DFT results

Ba4Au2Bi5 in P2/m by r2SCAN+rVV10 => formation energy -0.87 eV per atom
Ca4PbSeI2 in P2/m by rSCAN (remark: doubtful: it includes the strain energy of another functional's geometry) => formation energy -1.49 eV per atom
Al₂Sb₃F₁₅ in P31m by r²SCAN => formation energy -2.98 eV per atom
BeGeAsP in Cc by r²SCAN => formation energy -0.29 eV per atom
Ag₂MnCr₂S₆ in C2/m by WC (remark: doubtful: it includes the strain energy of another functional's geometry) => formation energy -0.56 eV per atom